| Crystal | Method | Remark | Result |
|---|---|---|---|
| Cu₃Sn co-doped with Ni (15 of 30 Cu sites) and Al (2 of 10 Sn sites) | DFT-r2SCAN | - | relative volume change upon formation from the pure elements -11.80 %; enthalpy of formation -0.1382 eV/atom; E(compound) − E(competing phases) 0.0676 eV/atom |
| Pd₂₀Sb₇ intermetallic | DFT-r2SCAN | - | relative volume change upon formation from the pure elements -13.79 %; enthalpy of formation -1168.8 kJ/mol; E(compound) − E(competing phases) -28.4 kJ/mol; Young modulus 85.300 GPa; bulk modulus (K) 151.9 GPa; polycrystalline shear modulus 30.3 GPa |
| PdSn4 with Co on 1 of 4 Pd sites and In on 5 of 16 Sn sites | DFT-r2SCAN | it fails the test of stability | relative volume change upon formation from the pure elements -2.74 %; enthalpy of formation -0.2055 eV/atom; E(compound) − E(competing phases) 0.0153 eV/atom |
| Au₁₀In₃ in which antimony replaces 1 of 6 indium atoms | DFT-r2SCAN | - | relative volume change upon formation from the pure elements -6.62 %; enthalpy of formation -0.0937 eV/atom; E(compound) − E(competing phases) 0.020 eV/atom |
| PdAl intermetallic | DFT-r2SCAN | - | relative volume change upon formation from the pure elements -6.68 %; enthalpy of formation -180.16 kJ/mol; E(compound) − E(competing phases) -19.44 kJ/mol; Young modulus 191.500 GPa; bulk modulus (K) 165.4 GPa; polycrystalline shear modulus 73.2 GPa |
| PtGa with Co on 1 of 12 Pt sites and Al on 4 of 12 Ga sites | DFT-r2SCAN | - | relative volume change upon formation from the pure elements -11.3 %; enthalpy of formation -0.776 eV/atom; E(compound) − E(competing phases) 0.010 eV/atom |
| Cu9In4 with Sb on 3 of 16 In sites | DFT-r2SCAN | it fails the test of stability | relative volume change upon formation from the pure elements -9.95 %; enthalpy of formation 0.0176 eV/atom; E(compound) − E(competing phases) 0.070 eV/atom |
| Pt₂Al₃ co-doped with Ag (2 of 8 Pt sites) and Pb (1 of 12 Al sites) | DFT-r2SCAN | it fails the test of stability | relative volume change upon formation from the pure elements 2.07 %; enthalpy of formation -0.7172 eV/atom; E(compound) − E(competing phases) 0.1331 eV/atom |
| Ag3Sn with Ni on 5 of 18 Ag sites and Sb on 2 of 6 Sn sites | DFT-r2SCAN | it fails the test of stability | relative volume change upon formation from the pure elements -8.64 %; enthalpy of formation 0.0272 eV/atom; E(compound) − E(competing phases) 0.15 eV/atom |
| Pd2In3 | DFT-r2SCAN | - | relative volume change upon formation from the pure elements -8.15 %; enthalpy of formation -270.5 kJ/mol; E(compound) − E(competing phases) -20.5 kJ/mol; Young modulus 117 GPa; bulk modulus (K) 106 GPa; polycrystalline shear modulus 44 GPa |
| Cu3Al with Pb on 1 of 6 Al sites | DFT-r2SCAN | it fails the test of stability | relative volume change upon formation from the pure elements -4.87 %; enthalpy of formation -0.112 eV/atom; E(compound) − E(competing phases) 0.056 eV/atom |
| PtGa intermetallic | DFT-r2SCAN | - | relative volume change upon formation from the pure elements -13.7 %; enthalpy of formation -130.4 kJ/mol; E(compound) − E(competing phases) -11.0 kJ/mol; Young modulus 168 GPa; bulk modulus (K) 191 GPa; polycrystalline shear modulus 62 GPa |
| Ag₉In₄ co-doped with Pt (14 of 36 Ag sites) and Sb (5 of 16 In sites) | DFT-r2SCAN | it fails the test of stability | relative volume change upon formation from the pure elements -7.89 %; enthalpy of formation -0.218 eV/atom; E(compound) − E(competing phases) 0.11 eV/atom |
| Ag₃Sn in which gold replaces 4 of 18 silver atoms | DFT-r2SCAN | - | relative volume change upon formation from the pure elements -5.27 %; enthalpy of formation -0.0412 eV/atom; E(compound) − E(competing phases) 0.034 eV/atom |
| CuSn in which indium replaces 1 of 10 tin atoms | DFT-r2SCAN | - | relative volume change upon formation from the pure elements -4.69 %; enthalpy of formation -0.0516 eV/atom; E(compound) − E(competing phases) -0.0023 eV/atom |
| PdSn in which nickel replaces 6 of 12 palladium atoms | DFT-r2SCAN | - | relative volume change upon formation from the pure elements -9.85 %; enthalpy of formation -0.377 eV/atom; E(compound) − E(competing phases) 0.047 eV/atom |